r²SCAN run on Rh2IrZn [Cm] finished: calculated Eg (with SOC) = 0.00 eV
r²SCAN run on Sr2PdTiO6 [Fm-3m] finished: mean Bader basin volume V_Bader of Sr = 15.6 Å^3, mean Bader basin volume V_Bader of Pd = 10.2 Å^3, mean Bader basin volume V_Bader of Ti = 6.7 Å^3, mean Bader basin volume V_Bader of O = 12.0 Å^3
r2SCAN with HSE06 band edges run on MgMoO4·H2O [P-1], Mn_Mg center finished: double donor level (+2/+1) above Ev = 1.74 eV, double donor level (+2/+1) below Ec = 3.95 eV, donor level (+1/0) above Ev = 2.61 eV, donor ionization energy (+1/0) = 3.08 eV
r2SCAN+rVV10 run on SnSb7 [Pm], 119Sn Mössbauer spectrum finished: Sn Mössbauer shift δ (w.r.t. CaSnO3 or SnO2) = 2.54 mm/s, Sn quadrupole splitting = -0.42 mm/s, Vzz(Sn) = 5.06 ×10²¹ V/m², Sn quadrupolar asymmetry parameter ηQ = 0.08